Compound & Symmetry & Theory & Computed Eg^dir [eV] & Mass per unit volume [g cm⁻³] & Energy relative to competing phases [meV atom⁻¹] \\
\hline
BaPb2Cl6 & Pnma & HSEsol & 4.99 & 5.31 & 13 \\